r2SCAN + SOC run on ZnAl2Te3Se (P1), electrons as charge carriers finished: highest power factor over relaxation time (300 K) = 8.6 ×10¹⁰ W/(m K² s), highest power factor over relaxation time (600 K) = 30 ×10¹⁰ W/(m K² s), highest power factor over relaxation time (900 K) = 60 ×10¹⁰ W/(m K² s)
r2SCAN meta-GGA run on wurtzite BP finished: nearest neighbours (B–P) = 1.96 Å
r2SCAN meta-GGA run on iridium trisilicide/a-HfO2 (remark: a learned potential made the glass) finished: work function of the parted electrode = 4.719 eV, unrelaxed work of separation = 2.011 J/m²
TM run on YAu2Ge2 (I4/mmm), at a pressure of 9 GPa finished: density of states within about 0.2 eV of the Fermi level = 0.217 states/eV per atom
r2SCAN meta-GGA run on Bi2Rh2O7 (Fd-3m) finished: plasma frequency = 2.26 eV, rms Fermi velocity = 2.28 ×10⁵ m/s, resistivity times mean free path = 23.5 ×10⁻¹⁶ Ω m², spin polarisation of current = 4 %
r2SCAN with HSE06 band edges run on Cu3AsS4 (I-42m), Cu vacancy defect (v_Cu), lattice site 2a (0 0 0), growth environment most favourable for its incorporation finished: formation energy with Fermi level in mid gap = 0.18 eV
r2SCAN meta-GGA run on Pd2AgAl8 (C2/m) finished: electrons per atom (filled shells, Pd 4d) = 9.3, band centre from the Fermi level (filled shells, Pd 4d) = -4.62 eV, electrons per atom (filled shells, Ag 4d) = 9.7, band centre from the Fermi level (filled shells, Ag 4d) = -6.21 eV, electrons per atom (filled shells, Al 3p) = 2.2, band centre from the Fermi level (filled shells, Al 3p) = -4.27 eV
r2SCAN meta-GGA run on conichalcite (CaCu(AsO4)(OH)), at a temperature of 600 K finished: lattice thermal conductivity (a) = 2.1 W/(m K), lattice thermal conductivity (b) = 1.9 W/(m K), lattice thermal conductivity (c) = 1.3 W/(m K)
DFT (PBEsol) run on Hg2Pt2Ga (Immm) finished: volume = 18.4 Å³/atom
r2SCAN meta-GGA run on NaLiNb2Se4 (P-3m1) finished: vibrational free energy (50 K) = 36 meV/atom, vibrational free energy (100 K) = 33 meV/atom, vibrational free energy (200 K) = 18 meV/atom, vibrational free energy (298 K) = -8 meV/atom, vibrational free energy (600 K) = -130 meV/atom, vibrational free energy (1000 K) = -350 meV/atom
r2SCAN meta-GGA run on Be2TeSe (I-42d) finished: mean linear thermal expansion (1000 K) = 10.5 ppm/K, mean linear thermal expansion (1300 K) = 10.6 ppm/K
DFT (PBEsol) run on In2Al3P5 (R3m), -0.75% biaxial strain parallel to (10-10) finished: volume = 22.1 Å³/atom
r2SCAN meta-GGA run on B1 HfC (remark: without LO-TO splitting) finished: highest zone-center phonon = 421 cm-1
r2SCAN+rVV10 run on Rb2NdBiS4 (P2/m) (remark: 4f levels left out) finished: energy above hull = 0.0 meV/atom, density = 4.72 g/cm³
r2SCAN meta-GGA run on Li4RhIrGa2 (P-4m2) finished: field gradient Vzz (Ga) = 1.35 ×10²¹ V/m², field gradient's asymmetry (Ga) = 0.91, quadrupole coupling size (Ga) = 5.57 MHz, highest NQR line (Ga) = 3.14 MHz
r2SCAN+rVV10 run on Fr3H2F (Immm) finished: distance to the next valence band = 0.31 eV
r2SCAN+rVV10 run on LiAg3TiSe4 (P-43m) finished: mean Bader charge (Li) = 0.92 e, mean Bader charge (Ag) = 0.24 e, mean Bader charge (Ti) = 1.62 e, mean Bader charge (Se) = -0.81 e
r2SCAN+rVV10 with HSE06 band edges run on C6H4CsNO3 (P21/c), C vacancy, site 4e at 0.49 0.0 0.66 (remark: further charges may be stable) finished: zero phonon line (electron capture at charge +1) = 2.81 eV, relaxation energy (electron capture at charge +1) = 0.66 eV, mean phonon energy (electron capture at charge +1) = 146 meV, emission peak if radiative (electron capture at charge +1) = 2.14 eV, emission width at 300 K (electron capture at charge +1) = 0.74 eV
r2SCAN meta-GGA run on GaSe (I4/mcm), (321) surface plane (remark: perhaps lowered by a distortion) finished: surface energy = 0.15 J/m2
r2SCAN, from the elastic constants run on La3GaO6 (Cmc21) finished: longitudinal sound speed of a polycrystal = 5.53 km/s, shear sound speed of a polycrystal = 2.77 km/s, Debye temperature from the elastic constants = 367 K
r2SCAN + SOC run on Na2PdO3 (C2/m) finished: valence spin splitting = 0.00 meV, valence spin splitting coefficient α = 0.00 eV Å, conduction spin splitting = 0.00 meV, conduction spin splitting coefficient α = 0.00 eV Å
r2SCAN meta-GGA run on VMo5Si2 (P-4m2) (remark: metallic, and in good metals electrons carry most of the heat) finished: bulk over shear modulus = 1.80, longitudinal sound speed = 7.24 km/s, transverse sound speed = 4.09 km/s, mean sound speed = 4.55 km/s, Debye temperature = 559 K, minimum lattice thermal conductivity = 1.5 W/(m K)
HSE06 hybrid DFT run on amorphous Ta2O5, interstitial Fe, mean over sites (remark: this method missed its lab check; a learned potential made the glass) finished: vertical level above valence band (charge +3 to +2) = 3.23 eV, vertical level below conduction band (charge +3 to +2) = 1.66 eV, vertical level above valence band (charge +2 to +3) = 0.53 eV, vertical level below conduction band (charge +2 to +3) = 4.35 eV, vertical level above valence band (charge +1 to +2) = 2.96 eV, vertical level below conduction band (charge +1 to +2) = 1.94 eV
r2SCAN+SOC run on Ga2GeS (R-3m), lattice fixed to that of Sc2GeS finished: calculated band gap = 0.00 eV